1. PtFe3N (Pm-3m, #221): r²SCAN unit-cell volume 56.90 Å³, number of atoms in the cell 5
2. Mg2Zn3O5 (Imm2): GGA-PBEsol volume of the conventional unit cell (20 atoms) 237.1 Å³, volume per atom 11.86 Å³
3. GaIn5SbAs5 (P3m1, #156): MACE-MPA-0 (machine-learned potential) cell volume V (Z = 1) 356.8 Å³
4. MgB2O4 (C2/c): SevenNet-l3i5 (machine-learned potential) volume of the conventional unit cell (Z = 4) 228.0 Å³, volume per atom 8.144 Å³
5. Ga4MgSr (P-6m2, #187): r²SCAN cell volume (6 atoms) 126.9 Å³
6. Ni2CoMg4C5 (P-1, #2): r2SCAN+rVV10 unit cell volume (Z = 1) 151.4 Å³, volume per atom 12.62 Å³
7. alpha-lead(II) oxide: rev-vdW-DF2 volume of the unit cell (4 atoms) 81.94 Å³
8. Cu2Au3 (R-3m, #166): HSE06 volume of the unit cell (hexagonal axes, 15 atoms) 235.0 Å³